| Crystal | Symmetry | Theory | Resistivity × MFP, worst axis [×10⁻¹⁶ Ω m²] |
|---|---|---|---|
| Mg3In4Sn2 | C2/c | DFT-r2SCAN | 15.7 |
| rhombohedral Sc<sub>4</sub>AgZn<sub>2</sub>Ga | #166 | DFT-r2SCAN | 15.6 |